First-principles data

| Formula | Space group | Theory | Result |
|---|---|---|---|
| BiTi4N2S | P-6m2, no. 187 | r2SCAN meta-GGA | N(EF) 0.46 per eV per atom |
| NaCl-type lanthanum monoselenide | - | DFT (PBEsol) | phonon-limited resistivity along the most conductive direction at 300 K 17.54 micro-ohm cm; ratio of the largest to the smallest principal resistivity 1.00; Ziman resistivity ρe-ph at T = 77 K 3.39 micro-ohm cm; relative temperature coefficient of the electron-phonon resistivity, d(ln ρ)/dT, at 300 K 0.348 % per K; Drude relaxation time at 300 K 9.2 fs; ħω_p (PBEsol) 5.49 eV |
| pentavanadium trisilicide (V5Si3) | I4/mcm, no. 140 | Meep, on r²SCAN | wire-grid extinction ratio (ER) at λ = 193 nm 28.0 dB; wire-grid transmission for the passed polarisation at 193 nm 28 % |
| ScTiN2 | P4/nmm, no. 129 | r²SCAN+rVV10 | volume 10.3 Å^3/atom |